r2SCAN+rVV10 predicts that C₁₂H₂₆S₂ (space group P1̄, triclinic) has an electron band mass of 2.20 m₀.